{"formula": "diaboleite (Pb2Cu(OH)4Cl2)", "case": "(102) facet, 2 H termination above Cl, from the bulk band edges", "xc": "r2SCAN+rVV10", "surface ionization energy [eV]": 5.7}
{"formula": "(001)-oriented orthorhombic ordered Rb0.5Li0.5Br surface", "sg": "Cmcm, #63", "case": "a half-occupied layer of Br termination above RbLiBr, from the bulk band edges", "xc": "DFT-HSE06", "surface ionization energy [eV]": 7.8}
{"formula": "Mo2 S1 Se1 Te2", "case": "neutral Te vacancy defect (site 2 of 2) in a sheet, periodic cell with 36 atoms", "xc": "DFT (LDA)", "remark": "doubtful", "ionization energy [eV]": 5.3}
{"formula": "(010)-oriented monoclinic F6 Ga2 Mn1 surface", "sg": "C2/c, #15", "case": "2 F termination above 2 F and 2 Ga, from the bulk band edges", "xc": "r2SCAN+U", "surface ionization energy [eV]": 7.2}
{"formula": "trigonal Hf1 Se6 Sn2", "sg": "P-31m, #162", "case": "freestanding sheet, 3 ML", "xc": "HSE06+D3", "surface ionization energy [eV]": 6.7}
{"formula": "(100)-oriented orthorhombic Hf1 La2 Se5 surface", "sg": "Pnma, #62", "case": "HfSe termination above 2 Se, from the bulk band edges", "xc": "DFT-r2SCAN", "surface ionization energy [eV]": 5.5}
{"formula": "Cl3 Co1", "case": "freestanding sheet", "xc": "DFT-HSE06", "ionization energy [eV]": 8.3}
{"formula": "CdZn4Se5", "sg": "I-4m2", "case": "(001) surface, ending in half a plane of Zn over Se, Zn, Se, Zn, Se and Zn, from the bulk band edges", "xc": "DFT-r2SCAN", "surface ionization energy [eV]": 5.7}
{"formula": "kyawthuite (BiSbO4)", "case": "(301) facet, BiSbO4 termination above BiSbO4, from the bulk band edges", "xc": "DFT-r2SCAN", "surface ionization energy [eV]": 7.9}
{"formula": "(101)-oriented tetragonal Be1 Cd1 Te2 surface", "sg": "I-42d, #122", "case": "a half-occupied layer of Te termination above Cd, from the bulk band edges", "xc": "r2SCAN+rVV10", "surface ionization energy [eV]": 5.0}
{"formula": "(110)-oriented monoclinic B1 P2 Rb3 surface", "sg": "C2/c, #15", "case": "RbP termination above Rb, from the bulk band edges", "xc": "r2SCAN+rVV10", "surface ionization energy [eV]": 3.0}
{"formula": "(100)-oriented cubic Cs3 S3 Sb1 surface", "sg": "P213, #198", "xc": "r2SCAN+rVV10", "surface ionization energy [eV]": 3.7}